{"compound": "BaSrHf2O6", "space_group": "Fm-3m, cubic", "method": "r2SCAN", "unit-cell volume (40 atoms) [Å³]": 565.8}
{"compound": "Cd2TeSe", "space_group": "P-4m2, tetragonal", "method": "r2SCAN", "unit-cell volume [Å³]": 127.8, "number of formula units Z": 1, "volume per atom [Å³]": 31.95}
{"compound": "MgZn3Sn4As8", "space_group": "P1, triclinic", "method": "r2SCAN+rVV10", "unit-cell volume [Å³]": 408.8, "number of formula units Z": 1}
{"compound": "RbKCl2", "space_group": "Fm-3m, cubic", "method": "HSE06", "unit-cell volume [Å³]": 473.0, "number of atoms in the cell": 16}
{"compound": "rocksalt lead monotelluride", "method": "PBEsol", "unit-cell volume (8 atoms) [Å³]": 267.4, "volume per atom [Å³]": 33.42}
{"compound": "GdRu2", "space_group": "P63/mmc", "method": "optB86b-vdW", "unit-cell volume (12 atoms) [Å³]": 212.0}
{"compound": "K2In2Al3F13", "space_group": "P-1, triclinic", "method": "r2SCAN+rVV10", "unit-cell volume [Å³]": 566.4, "number of formula units Z": 2}
{"compound": "Ti2Pt2Ni2InAl", "space_group": "P-4m2", "method": "MACE-MPA-0 (machine-learned potential)", "unit-cell volume [Å³]": 119.4, "number of formula units Z": 1}
{"compound": "CdZn2O3", "space_group": "Imm2, orthorhombic", "method": "PBEsol", "unit-cell volume (12 atoms) [Å³]": 157.7}
{"compound": "GeReO4", "space_group": "Cmmm, orthorhombic", "method": "r2SCAN", "unit-cell volume [Å³]": 123.2, "number of atoms in the cell": 12}
{"compound": "NaAlPo2", "space_group": "I4/mcm", "method": "r2SCAN+rVV10", "unit-cell volume (Z = 4) [Å³]": 495.2, "volume per atom [Å³]": 30.95}
{"compound": "Cs2SrNb2O7", "space_group": "C2/m", "method": "r2SCAN", "unit-cell volume [Å³]": 390.7, "number of formula units Z": 2}
{"compound": "LiSrMgSn2", "space_group": "I-4m2, tetragonal", "method": "r2SCAN", "unit-cell volume (Z = 2) [Å³]": 270.1}
{"compound": "WMo3S2Te6", "space_group": "Imm2, orthorhombic", "method": "rev-vdW-DF2", "unit-cell volume (24 atoms) [Å³]": 569.9}
{"compound": "PtAs", "space_group": "P63/mmc", "method": "PET-OMat-S (machine-learned potential)", "unit-cell volume (4 atoms) [Å³]": 73.12, "volume per atom [Å³]": 18.28}
{"compound": "palladous bromide", "space_group": "C2/m, monoclinic", "method": "r2SCAN+rVV10", "unit-cell volume [Å³]": 160.3, "number of formula units Z": 2}
{"compound": "KLiS", "space_group": "P4/nmm, tetragonal", "method": "r2SCAN", "unit-cell volume [Å³]": 129.2, "number of formula units Z": 2, "volume per atom [Å³]": 21.53}
{"compound": "Ba2TaO4", "space_group": "I4/mmm, tetragonal", "method": "HSE12s", "unit-cell volume [Å³]": 220.4, "number of formula units Z": 2}
{"compound": "manganese ditelluride", "space_group": "P-3m1, trigonal", "method": "rVV10", "unit-cell volume (Z = 1) [Å³]": 80.78}
{"compound": "CuAl5", "space_group": "P-1, triclinic", "method": "PBEsol", "unit-cell volume (Z = 1) [Å³]": 91.16}
{"compound": "Al4N2PAs", "space_group": "Pmm2, orthorhombic", "method": "r2SCAN", "unit-cell volume [Å³]": 121.6, "number of formula units Z": 1, "volume per atom [Å³]": 15.20}
{"compound": "MgYZn2Ga", "space_group": "I-4m2, tetragonal", "method": "HSEsol", "unit-cell volume [Å³]": 189.7, "number of formula units Z": 2}
{"compound": "LiCuInI3", "space_group": "Cmcm, orthorhombic", "method": "vdW-DF3-opt2", "unit-cell volume [Å³]": 714.0, "number of formula units Z": 4}
{"compound": "NiAu4Zn3", "space_group": "P4/mmm", "method": "r2SCAN", "unit-cell volume (Z = 1) [Å³]": 121.2}
{"compound": "NbVC2", "space_group": "R-3m, rhombohedral", "method": "r2SCAN", "unit-cell volume (hexagonal axes, Z = 3) [Å³]": 121.4}
{"compound": "In3Al2PSb4", "space_group": "R3m, rhombohedral", "method": "r2SCAN", "unit-cell volume (hexagonal axes, 30 atoms) [Å³]": 925.5}
{"compound": "NbRhCo2", "space_group": "P4/mmm, tetragonal", "method": "HSE06", "unit-cell volume (Z = 1) [Å³]": 49.91, "volume per atom [Å³]": 12.48}
{"compound": "Pd3Ga", "space_group": "Pm-3m, cubic", "method": "PBE", "unit-cell volume [Å³]": 60.36, "number of atoms in the cell": 4, "volume per atom [Å³]": 15.09}
{"compound": "VAlB", "space_group": "Cmcm", "method": "HSE06", "unit-cell volume (12 atoms) [Å³]": 128.4}
{"compound": "sodium metaantimonite", "space_group": "C2/c, monoclinic", "method": "HSE06", "unit-cell volume (Z = 4) [Å³]": 256.5}
{"compound": "CaMgAl4", "space_group": "F-43m, cubic", "method": "PBEsol", "unit-cell volume (Z = 4) [Å³]": 475.4}
{"compound": "KH", "space_group": "Fm-3m", "method": "r2SCAN", "unit-cell volume (Z = 4) [Å³]": 181.1}